First-principles data

Task: estimate the HSE06 result for Li$_{3}$GaSiO$_{5}$ (space group Pna2$_{1}$, #33).
Answer: theoretical lowest direct bandgap 5.88 eV and theoretical E$_{gap}$ with SO coupling 5.74 eV

Task: estimate the r2SCAN+rVV10 result for Hf$_{2}$SnS$_{3}$Te$_{3}$ (space group P3m1, #156).
Answer: formation energy per atom -1.0 eV atom⁻¹

Task: estimate the r2SCAN0+SOC result for BaSrHgSb$_{2}$ (space group Cmc2$_{1}$, #36).
Answer: V/N 35 Å3/atom

Task: estimate the rSCAN result for Ti$_{3}$ZrC$_{2}$As$_{2}$ (space group P3m1, #156).
Answer: average DOS within approximately ±0.2 eV of the Fermi level 0.639 states/eV per atom